First-principles data

α-Pt2Si
functional: r²SCAN+rVV10
unit-cell volume: 91.80 Å³
number of formula units Z: 2

Cd2AsSe4F [P2_1/m]
functional: r²SCAN+rVV10
unit-cell volume: 1680 Å³
number of formula units Z: 8

B2 PdCu [Pm-3m]
functional: PBEsol
unit-cell volume (Z = 1): 25.99 Å³
volume per atom: 12.99 Å³

GaAl2As3 [P3m1]
functional: PBEsol
unit-cell volume: 137.9 Å³
number of atoms in the cell: 6

Ta3NbN4O4 [P1]
functional: PET-OMat-S (machine-learned potential)
unit-cell volume (12 atoms): 131.2 Å³

MgGa4SnTe4I4 [P3m1]
functional: r²SCAN
unit-cell volume (14 atoms): 486.9 Å³

C18H17N3O [P2_1]
functional: r²SCAN+rVV10
unit-cell volume: 707.5 Å³
number of formula units Z: 2
volume per atom: 9.070 Å³

wurtzite InN
functional: PBE
unit-cell volume: 63.86 Å³
number of formula units Z: 2

Li4Cu3Ni3Te2O16 [C2]
functional: r²SCAN
unit-cell volume (Z = 4): 1163 Å³

ordered Hf0.5Zr0.5C [P4/mmm]
functional: r²SCAN
unit-cell volume: 51.12 Å³
number of atoms in the cell: 4

Nb10W [C2/m]
functional: r²SCAN
unit-cell volume: 391.1 Å³
number of formula units Z: 2

MnTa2O6 [P4_2/mnm]
functional: PBE+U
unit-cell volume: 219.4 Å³
number of formula units Z: 2

Rb2S [Pnma]
functional: HSE06+D3
unit-cell volume: 388.4 Å³
number of atoms in the cell: 12

CH6F6N3As [R-3m]
functional: PET-OMat-S+D3(BJ) (machine-learned potential)
unit-cell volume (hexagonal axes, 102 atoms): 1005 Å³

Ba24RhMo7O48 [P-1]
functional: r²SCAN
unit-cell volume: 1291 Å³
number of formula units Z: 1

NiCuAl [I4mm]
functional: MACE-MPA-0 (machine-learned potential)
unit-cell volume: 72.42 Å³
number of formula units Z: 2